1. Y2C3N6 [C2/m], Hf atom occupying an Y lattice site: HSE06 (+/0) donor level above the valence band 3.46 eV, donor ionization energy (+/0) 0.11 eV, acceptor ionization energy (0/−) 3.52 eV, (0/−) acceptor level below the conduction band 0.05 eV
2. Al4Y2Sr6O15 [C2], N atom occupying an O lattice site, Wyckoff site 2a, x = 0, y = 0.5, z = 0: r2SCAN with HSE06 band edges (+/0) donor level above the valence band 1.53 eV, donor ionization energy (+/0) 4.19 eV, acceptor ionization energy (0/−) 2.34 eV, (0/−) acceptor level below the conduction band 3.38 eV
3. PbB4O7 [Pmn21], O vacancy, site 2a at 0 0.76 0.39: DD-RSH-CAM (remark: further charges may be stable) (2+/0) transition level above the valence band 4.76 eV, (2+/0) transition level below the conduction band 2.12 eV
4. Ga2CuAgTe2Se2 [C2], Si atom occupying a Ga lattice site, Wyckoff site 2a, x = 0, y = 0.51, z = 0: HSE06 (+/0) donor level above the valence band 1.19 eV, donor ionization energy (+/0) 0.00 eV
5. beta-Ga2O3 [C2/m], Bi atom occupying a Ga lattice site, crystallographic site 4i, (x, y, z) = (0.34, 0, 0.19): r2SCAN with HSE06 band edges (remark: further charges may be stable) (2+/+) double donor level above the valence band 1.81 eV, (2+/+) double donor level below the conduction band 2.37 eV, (+/0) donor level above the valence band 2.11 eV, donor ionization energy (+/0) 2.07 eV
6. w-AlN, pair made of a Ca atom occupying an Al lattice site and an O atom occupying a N lattice site: r2SCAN (+/0) donor level above the valence band 0.06 eV
7. Zn3SeS2 [Cc], Se on the Zn site, Wyckoff site 4a, x = 0.02, y = 0.41, z = 0.01: HSE06 (−/2−) double acceptor level above the valence band 2.28 eV, (−/2−) double acceptor level below the conduction band 0.71 eV
8. ordered Al2CSe0.5S0.5 [I-4], Si atom occupying an Al lattice site: HSE06 (+/0) donor level above the valence band 2.24 eV, donor ionization energy (+/0) 0.04 eV
9. Sn2BeMgP4 [I-4], Al atom occupying a Be lattice site: HSE06 (remark: further charges may be stable) (+/0) donor level above the valence band 1.85 eV, donor ionization energy (+/0) 0.03 eV
10. HfZrO4 [Pc], La on Zr's site next to a vacancy of O, an ordered alloy: PBE0 (2+/+) double donor level above the valence band 0.81 eV, (+/0) donor level above the valence band 4.31 eV, acceptor ionization energy (0/−) 4.94 eV, (−/3−) transition level above the valence band 5.60 eV
11. BiMg2O2(PO4) [Pnma], Li on Mg's site, site 4c at 0.41 0.25 0.8: r2SCAN with HSE06 band edges (remark: further charges may be stable) acceptor ionization energy (0/−) 1.35 eV, (0/−) acceptor level below the conduction band 3.73 eV
12. Ge3O4 [P4_2/mbc], F atom occupying an O lattice site, 8g site at (0.33, 0.83, 0.25): r2SCAN with HSE06 band edges (+/−) transition level above the valence band 1.94 eV, (+/−) transition level below the conduction band 1.23 eV
13. Cd4Te3Se [R3m], N on Se's site: r2SCAN+rVV10 with HSE06 band edges acceptor ionization energy (0/−) 0.07 eV, (0/−) acceptor level below the conduction band 1.12 eV
14. Tm2Ti2O7 [Fd-3m], Nb on Ti's site: DD-RSH-CAM (remark: 4f levels left out) (+/0) donor level above the valence band 4.15 eV, donor ionization energy (+/0) 1.30 eV
15. AgK2Sb3O9 [Pn-3], missing Ag atom: r2SCAN with HSE06 band edges (remark: further charges may be stable) acceptor ionization energy (0/−) 1.22 eV, (0/−) acceptor level below the conduction band 1.70 eV
16. MgSO4 [Cmcm], interstitial H: HSE06 (+/−) transition level above the valence band 4.49 eV, (+/−) transition level below the conduction band 3.30 eV
17. GaInO3 [R-3], missing O atom: DD-RSH-CAM (remark: further charges may be stable) (2+/+) double donor level above the valence band 3.60 eV, (2+/+) double donor level below the conduction band 0.89 eV, (+/0) donor level above the valence band 3.69 eV, donor ionization energy (+/0) 0.79 eV
18. TmRbO2 [R-3m], Mg atom occupying a Tm lattice site: r2SCAN with HSE06 band edges (remark: 4f levels left out) acceptor ionization energy (0/−) 1.16 eV, (0/−) acceptor level below the conduction band 4.00 eV
19. Be3ZnTe4 [P-43m], Zn on the Te site: DD-RSH-CAM (−/2−) double acceptor level above the valence band 2.75 eV, (−/2−) double acceptor level below the conduction band 0.25 eV
20. Hg2MgS3 [Imm2], S self-interstitial: r2SCAN+rVV10 with HSE06 band edges (3+/2+) triple donor level above the valence band 0.01 eV, (3+/2+) triple donor level below the conduction band 1.53 eV, (2+/0) transition level above the valence band 0.52 eV, (2+/0) transition level below the conduction band 1.02 eV
21. tri-α-PbO2-type Ta2ZnO6, Ti atom occupying a Ta lattice site, 4c site (0, 0.78, 0.25): r2SCAN with HSE06 band edges (remark: further charges may be stable) (−/2−) double acceptor level above the valence band 4.12 eV, (−/2−) double acceptor level below the conduction band 0.54 eV
22. TaSr2N3 [Cmc2_1], missing N atom, 8b (0.14, 0.2, 0.53): r2SCAN with HSE06 band edges (remark: further charges may be stable) (2+/+) double donor level above the valence band 0.52 eV, (2+/+) double donor level below the conduction band 2.77 eV
23. MgCd3S4 [P-43m], Li on Mg's site: HSE06 (+/−) transition level above the valence band 0.59 eV, (+/−) transition level below the conduction band 2.10 eV
24. ZrZnBi2O6 [R3], Bi on the Zn site: HSE06 (+/−) transition level above the valence band 3.18 eV, (+/−) transition level below the conduction band 1.08 eV
25. Ba6Te3SeS2 [C2/m], F atom occupying a S lattice site: r2SCAN+rVV10 with HSE06 band edges (+/0) donor level above the valence band 2.31 eV, donor ionization energy (+/0) 0.04 eV
26. GeSi7 [P-43m], As on Ge's site: HSE06 (+/0) donor level above the valence band 0.93 eV, donor ionization energy (+/0) 0.03 eV
27. TlLaGeSe4 [Pbca], Tl vacancy: HSE06 (remark: further charges may be stable) acceptor ionization energy (0/−) 0.06 eV, (0/−) acceptor level below the conduction band 1.93 eV
28. NbAlSr2O6 [Fm-3m], Si atom occupying an Al lattice site: DD-RSH-CAM (remark: further charges may be stable) (+/0) donor level above the valence band 4.70 eV, donor ionization energy (+/0) 1.03 eV
29. GaInZnO4 [R3m], Mn atom occupying a Zn lattice site: HSE06 (3+/2+) triple donor level above the valence band 0.38 eV, (3+/2+) triple donor level below the conduction band 2.65 eV, (2+/+) double donor level above the valence band 0.64 eV, (2+/+) double donor level below the conduction band 2.38 eV, (+/0) donor level above the valence band 2.10 eV, donor ionization energy (+/0) 0.93 eV
30. SrCa2Te3 [Immm], Ni on Ca's site: HSE06 acceptor ionization energy (0/−) 1.00 eV, (0/−) acceptor level below the conduction band 1.32 eV
31. YSeO3F [P2_1/m], missing O atom, Wyck. 2e, frac. coords [0.08, 0.25, 0.48]: DD-RSH-CAM (2+/+) double donor level above the valence band 2.57 eV, (2+/+) double donor level below the conduction band 5.10 eV, (+/0) donor level above the valence band 3.36 eV, donor ionization energy (+/0) 4.31 eV
32. Sn(SO3)2 [P21/c], O vacancy, site 4e at 0.27 0.16 0.21: HSE06 (2+/+) double donor level above the valence band 0.96 eV, (2+/+) double donor level below the conduction band 3.42 eV, (+/0) donor level above the valence band 1.89 eV, donor ionization energy (+/0) 2.49 eV, acceptor ionization energy (0/−) 3.10 eV, (0/−) acceptor level below the conduction band 1.27 eV